When the (110) surface of WTe3O12 [P-1] is calculated with PET-MAD, on structures that it relaxed and DFT didn't (remark: on (110), nearest to O and Te), the CH₄ dissociation final-state energy EFS (adjacent fragments, ML potential energies and geometries) is -2.34 eV.